Within r2SCAN+U+rVV10, CaMn₃Br₈ in R3̄m is found to have an in-plane (ab) hole effective mass of 2.3 m_0.
potassium hexafluororhodate(IV) in P3̄m1 was studied in r2SCAN, where its in-plane (ab) hole effective mass equals 8.0 m_0.
ScInO₃ in P6₃/mmc was studied in r2SCAN, where its in-plane (ab) hole effective mass equals 7.0 m_0 and its m_h* (∥ c) equals 0.85 m_0.
TlHgRhF6 in P312 was studied in r2SCAN, where its in-plane (ab) hole effective mass equals 4.5 m_0 and its m_h* (∥ c) equals 3.5 m_0.
Within r2SCAN, Cu₅(SeO₃)₄Cl₂ in P2₁/c is found to have a hole effective mass along a of 18 m_0 and a m_h* along b of 36 m_0.
Within r2SCAN, CeHf3O8 in P1 is found to have a hole effective mass at 4° from the c* axis of 1.4 m_0, a hole effective mass at 34° from the b axis of 3.7 m_0 and an effective mass of holes at 35° to the bc-plane normal of 11 m_0.
Within r2SCAN+rVV10, C₁₉H₁₅BrO₃ in P1̄ is found to have a hole mass 18° off [11̄0] of 2.2 m_0 and a m*_h (∥ [110]) of 3.3 m_0.
Within r2SCAN+rVV10, Ba₂PmPaAs₄ in P2/m is found to have a hole mass 12° off [101] of 0.21 m_0, a m_h* along b of 0.41 m_0 and a hole mass 9° off [101̄] of 0.88 m_0.
Within r2SCAN+rVV10, SrCaMg2Cl8 in P2/m is found to have a hole effective mass at 11° from the c* axis of 2.2 m_0, a m_h* along b of 5.9 m_0 and a m_h* (11° from a) of 11 m_0.
RbNaFe₂Cl₈ in C2/m was studied in r2SCAN+U+rVV10, where its m_h* along b equals 3.8 m_0, its effective mass of holes at 2° to the bc-plane normal equals 5.6 m_0 and its hole effective mass at 2° from the c axis equals 23 m_0.
Within r2SCAN+rVV10, bismuth thiophosphate in Ibca is found to have a m_h* (∥ c) of 1.3 m_0, a hole effective mass along a of 2.7 m_0 and a m_h* along b of 5.8 m_0.
Within r2SCAN, Sr₂ZnPN in P2₁/m is found to have a m_h* along b of 0.15 m_0, a hole effective mass at 3° from the c axis of 1.1 m_0 and an effective mass of holes at 3° to the bc-plane normal of 4.7 m_0.